First-principles data

PBEsol run on BaTiP2S8 [P-3], +4.5% biaxial strain in the (0001) plane finished: E(ε) − E(0) = 20.34 meV per atom, ⟨σ∥⟩ (tension positive) = 3.120 GPa
SCAN run on O4SiSn [Cmmm], -1% uniaxial deformation along [001] finished: E(ε) − E(0) = 1.311 meV per atom, uniaxial tensile stress (negative in compression) = -4.146 GPa
PET-MAD-S 1.6 (machine-learned potential) run on RhSn2 [Fm-3m], (001) in-plane biaxial strain of +1% finished: E(ε) − E(0) = 1.862 meV per atom, ⟨σ∥⟩ (tension positive) = 1.397 GPa
PET-MAD-S 1.6+D3(BJ) (machine-learned potential) run on SiAsS [P-1], +2.4% uniaxial strain along [100] finished: E(ε) − E(0) = 1.204 meV per atom, uniaxial tensile stress (negative in compression) = 0.723 GPa
r2SCAN run on AlIn5P5Sb [P3m1], +2% uniaxial deformation along [1-100] finished: E(ε) − E(0) = 2.469 meV per atom, uniaxial tensile stress (negative in compression) = 1.661 GPa
MACE-MPA-0 (machine-learned potential) run on AlCo3Nb2 [P4/mmm], +4.5% (110) biaxial strain, out-of-plane dimension fixed finished: E(ε) − E(0) = 66.54 meV per atom, ⟨σ∥⟩ (tension positive) = 15.35 GPa
optB88-vdW run on InSb2Sn [P4/mmm], (001) in-plane biaxial strain of -2% (remark: doubtful) finished: E(ε) − E(0) = 9.517 meV per atom
r2SCAN run on BrClO4Pb2Sb2 [Amm2], +0.8% uniaxial deformation along [001] finished: E(ε) − E(0) = 0.156 meV per atom, uniaxial tensile stress (negative in compression) = 0.315 GPa
PBEsol run on Co3V [P6_3/mmc], (0001) in-plane biaxial strain of -1.5% finished: E(ε) − E(0) = 9.563 meV per atom, ⟨σ∥⟩ (tension positive) = -10.20 GPa
LDA run on Al2GaB2P5 [Cm], +4.5% uniaxial strain along [010], other dimensions held finished: E(ε) − E(0) = 18.91 meV per atom, uniaxial tensile stress (negative in compression) = 8.000 GPa
CHGNet 0.3.0 (machine-learned potential) run on Pt3Si [C2/m], (001) in-plane biaxial strain of +1.5% finished: E(ε) − E(0) = 1.003 meV per atom, ⟨σ∥⟩ (tension positive) = 1.072 GPa
PBEsol run on Hg3Se2Te [Cmc2_1], -2% uniaxial deformation along [001] finished: E(ε) − E(0) = 2.262 meV per atom, uniaxial tensile stress (negative in compression) = -1.159 GPa
optPBE-vdW run on AlAs2Ga [P3m1], (0001) in-plane biaxial strain of +0.5% finished: E(ε) − E(0) = 0.497 meV per atom, ⟨σ∥⟩ (tension positive) = 0.733 GPa
vdW-DF run on CGeSi2 [Pmm2], -1.5% uniaxial deformation along [010] (remark: doubtful) finished: E(ε) − E(0) = 2.072 meV per atom
PBEsol run on PtS6Se2Zr3 [R-3m], -1.6% uniaxial deformation along [0001] finished: E(ε) − E(0) = 1.286 meV per atom, uniaxial tensile stress (negative in compression) = -1.116 GPa
PBEsol run on PdP2 [C2/c], -0.8% uniaxial strain along [001] finished: E(ε) − E(0) = 1.002 meV per atom, uniaxial tensile stress (negative in compression) = -2.422 GPa